BiLiTe2 (space group P3m1, No. 156); r²SCAN+rVV10; net magnetic moment μ 0.00 μ_B/atom
Ba2Ir (space group Fm-3m); r²SCAN+rVV10; net magnetic moment μ 0.00 μ_B/atom
H3NaPt (space group Pm-3m, No. 221); DFT (PBEsol); net magnetic moment μ 0.00 μ_B/atom
Br4CaGeLa2 (space group P-3m1, No. 164); r²SCAN+rVV10; net magnetic moment μ 0.00 μ_B/atom
As4BaCu4K (space group Cmmm, No. 65); r²SCAN+rVV10; net magnetic moment μ 0.00 μ_B/atom
CrCuP2Se6 (space group R3, No. 146); DFT (PBE); net magnetic moment μ 0.30 μ_B/atom
Br3Lu (space group R-3c, No. 167); r²SCAN+rVV10; net magnetic moment μ 0.00 μ_B/atom
La4O5Br2 (space group P-4m2); DFT (r2SCAN); net magnetic moment μ 0.00 μ_B/atom
Bi3K6Y (space group Imm2, No. 44); r²SCAN+rVV10; net magnetic moment μ 0.00 μ_B/atom
HfSbTe (space group P4/nmm, No. 129); r²SCAN+D4; net magnetic moment μ 0.00 μ_B/atom
FeMoO12S3 (space group Pc, No. 7); DFT (r2SCAN) (remark: the magnetic order is undecided); net magnetic moment μ 0.12 μ_B/atom
AsInPd5 (space group P4/mmm, No. 123); DFT (r2SCAN); net magnetic moment μ 0.00 μ_B/atom